Simulation summary

crystal, system, method, charge gap of the paramagnetic DMFT solution [eV], DMFT mass enhancement, γ_DMFT per f.u. [mJ/(mol K²)], maximum persistent local magnetic moment along one axis in the paramagnetic state (DMFT) [Bohr magnetons], largest single-axis instantaneous local moment from dynamical mean-field theory [Bohr magnetons]
cubic CaNbO3, "u: 3.5, double counting: following, bands: pbesol, kelvin: 600", "PBEsol+DMFT at 600 K with U = 3.5 eV, paramagnetic", 0.0, 1.22, 4.1, 0.16, 1.49